Simulation summary

When an ultrathin sheet of HgGeSe2 is calculated with rev-vdW-DF2, the formation energy from the elements is 0.05 eV atom⁻¹.
When Pt3Ni3Fe2 (R-3m) is calculated with DFT (r2SCAN), the formation energy from the elements is -0.22 eV atom⁻¹.
We ran rev-vdW-DF2 on Na2LaBiS4 (I-4m2) and found that its formation energy from the elements is -1.36 eV atom⁻¹.
When Pb8ZrS (P3m1) is calculated with DFT (r2SCAN), the formation energy from the elements is -0.31 eV atom⁻¹.
When an ultrathin sheet of ordered Sb2S1.5Te1.5 (Cm) (1 layer) is calculated with r²SCAN+D3(BJ)-ATM (remark: doubtful: it includes the strain energy of another functional's geometry), the formation energy from the elements is -0.14 eV atom⁻¹.
We ran r²SCAN+rVV10 on MgPbK2I6 (R3) and found that its formation energy from the elements is -1.22 eV atom⁻¹.
When Mg4Ag3AuSb4 (P-43m) is calculated with optB88-vdW (remark: doubtful: it includes the strain energy of another functional's geometry), the formation energy from the elements is -0.22 eV atom⁻¹.
We ran DFT (r2SCAN) on RhAcGe (P4/nmm) and found that its formation energy from the elements is -0.84 eV atom⁻¹.